r2SCAN run on WCrN2 (space group Amm2) finished: unit-cell volume = 81.36 Å³, number of atoms in the cell = 8
r2SCAN run on Si7Ge (space group P-43m) finished: unit-cell volume = 163.2 Å³, number of formula units Z = 1
r²SCAN+rVV10 run on GeTaWS7 (space group P2/m) finished: unit-cell volume (80 atoms) = 1654 Å³
GFN1-xTB (tight binding) run on ordered MoS0.25Se1.75 (space group P3m1) (remark: doubtful: it relaxed to a cell whose proportions differ from the given one's by over 8%) finished: unit-cell volume = 239.5 Å³, number of atoms in the cell = 12
HSE06 run on W2ScB4 (space group Immm) finished: unit-cell volume = 138.7 Å³, number of atoms in the cell = 14
SevenNet-0 (machine-learned potential) run on Ge2Sn5Si (space group Cmm2) finished: unit-cell volume = 521.4 Å³, number of formula units Z = 2
r2SCAN run on Al3NiTa2 (space group P63/mmc) finished: unit-cell volume (Z = 2) = 175.0 Å³
PBEsol run on CePtIn2 (space group Cmcm) finished: unit-cell volume (16 atoms) = 352.4 Å³
r2SCAN run on Ra2MgReO6 (space group Fm-3m) finished: unit-cell volume (Z = 4) = 554.0 Å³
MACE-MPA-0 (machine-learned potential) run on Ti2TaC3 (space group Immm) finished: unit-cell volume = 126.2 Å³, number of formula units Z = 2, volume per atom = 10.51 Å³
r2SCAN run on SnAl2Se (space group I-42d) finished: unit-cell volume = 430.6 Å³, number of formula units Z = 4, volume per atom = 26.91 Å³
PBE run on Hf2SrBaO6 (space group P4/mmm) finished: unit-cell volume = 145.0 Å³, number of formula units Z = 1
PBEsol run on RuSrBa2Se6 (space group I4/m) finished: unit-cell volume (Z = 2) = 554.5 Å³
MACE-MPA-0 (machine-learned potential) run on AlGaInMn3 (space group Pm) (remark: doubtful: it relaxed to a cell whose proportions differ from the given one's by over 8%) finished: unit-cell volume = 88.86 Å³, number of formula units Z = 1
PBE run on Cu4ScY3 (space group Im-3m) finished: unit-cell volume (16 atoms) = 322.9 Å³
PBEsol run on Fe2CoO4 (space group Fd-3m) finished: unit-cell volume (Z = 8) = 515.2 Å³
r2SCAN run on Gd2MoO5 (space group P63/mmc) finished: unit-cell volume = 203.0 Å³, number of atoms in the cell = 16, volume per atom = 12.69 Å³
r2SCAN run on TiRb2Cl4Br2 (space group I4/mmm) finished: unit-cell volume (Z = 2) = 532.7 Å³
r²SCAN+rVV10 run on W3Te2Se4 (space group P3m1) finished: unit-cell volume (9 atoms) = 206.2 Å³
PBE run on Hf3TiO8 (space group I-42m) finished: unit-cell volume (24 atoms) = 263.3 Å³
HSE06 run on ordered HgS0.25Se0.75 (space group R-3m) finished: unit-cell volume (hexagonal axes) = 548.4 Å³, number of atoms in the cell = 24
PET-OMat-S (machine-learned potential) run on Mg3Y2Lu2Co2 (space group Pm) finished: unit-cell volume = 209.4 Å³, number of atoms in the cell = 9
MACE-MPA-0 (machine-learned potential) run on AuPt (space group R-3m) finished: unit-cell volume (hexagonal axes, 6 atoms) = 100.2 Å³
PBEsol run on NbScH2 (space group Pmmm) finished: unit-cell volume = 45.24 Å³, number of atoms in the cell = 4, volume per atom = 11.31 Å³
r2SCAN run on ReCdF6 (space group P4/m) finished: unit-cell volume (8 atoms) = 138.3 Å³
LDA run on AlB2N3 (space group C2/m) finished: unit-cell volume (Z = 4) = 240.5 Å³
r²SCAN+rVV10 run on MoSi2N4 (space group R3m) finished: unit-cell volume (hexagonal axes, 21 atoms) = 215.7 Å³
SevenNet-0 (machine-learned potential) run on Ni2Pt3CoFe2 (space group Cmmm) finished: unit-cell volume = 205.8 Å³, number of atoms in the cell = 16, volume per atom = 12.86 Å³
MACE-MPA-0 (machine-learned potential) run on PtNi3Si4Ge4 (space group I4/mmm) finished: unit-cell volume (Z = 4) = 746.8 Å³, volume per atom = 15.56 Å³
PBEsol run on TiPbAg2S2Se2 (space group C2) finished: unit-cell volume = 372.9 Å³, number of atoms in the cell = 16
r²SCAN+U run on FeZnKF6 (space group Imma) finished: unit-cell volume = 553.7 Å³, number of atoms in the cell = 36
BLYP run on h-WO3 (space group P6/mmm) finished: unit-cell volume = 189.4 Å³, number of atoms in the cell = 12